HSE06 predicts that NaSrRhF6 in P312, #149 (+0.8% biaxial strain in the (0001) plane) has a theoretical smallest valence-to-conduction band gap at the same k-point of 4.679 eV, a strain energy of 0.281 meV atom⁻¹ and a mean in-plane normal stress in the tension-positive convention of 0.537 GPa.